First-principles data

formula & system & method & remark & result \\
\hline
glassy Al$_{0.4}$O$_{0.6}$ & lead substitutional on aluminum (PbAl), mean over sites & hybrid DFT (HSE06) & this method failed its lab check; a learned potential made the glass & effective correlation energy U for charge state 0 -0.33 eV \\
amorphous Na2Si2O5 & Ce on Si's site, mean over sites & hybrid DFT (HSE06) & this method failed its lab check; a learned potential made the glass; HSE06 spreads holes too much in silica; only 1 of 6 sites gave a value & effective correlation energy U for charge state 0 2.87 eV \\
glassy Al$_{0.2857}$Mg$_{0.1429}$O$_{0.5714}$ & antimony substitutional on aluminum (SbAl), mean over sites & hybrid DFT (HSE06) & this method failed its lab check; a learned potential made the glass & effective correlation energy U for charge state +1 -0.82 eV; effective correlation energy U for charge state 0 3.00 eV \\
glassy Al$_{0.5}$N$_{0.5}$ & arsenic substitutional on aluminum (AsAl), mean over sites & hybrid DFT (HSE06) & this method failed its lab check in oxides; a learned potential made the glass & effective correlation energy U for charge state +1 -0.40 eV; effective correlation energy U for charge state 0 2.09 eV \\
glassy Ca$_{0.1}$Mg$_{0.1}$Si$_{0.2}$O$_{0.6}$ & copper substitutional on magnesium (CuMg), mean over sites & hybrid DFT (HSE06) & this method failed its lab check; a learned potential made the glass; HSE06 spreads holes too much in silica & effective correlation energy U for charge state 0 2.98 eV \\
glassy Zr$_{0.1818}$Al$_{0.1818}$O$_{0.6364}$ & tantalum substitutional on zirconium (TaZr), mean over sites & hybrid DFT (HSE06) & this method failed its lab check; a learned potential made the glass & effective correlation energy U for charge state 0 0.74 eV \\
amorphous Ta2O5 & Nb on Ta's site, mean over sites & hybrid DFT (HSE06) & this method failed its lab check; a learned potential made the glass & effective correlation energy U for charge state -1 0.72 eV \\
glassy Hf$_{0.1667}$Si$_{0.1667}$O$_{0.6667}$ & vanadium substitutional on hafnium, mean over sites & hybrid DFT (HSE06) & this method failed its lab check; a learned potential made the glass & effective correlation energy U for charge state 0 1.34 eV; effective correlation energy U for charge state -1 1.85 eV \\
amorphous TiO2 & interstitial C, mean over sites & hybrid DFT (HSE06) & this method failed its lab check; a learned potential made the glass; only 1 of 6 sites gave a value & effective correlation energy U for charge state +3 -1.66 eV \\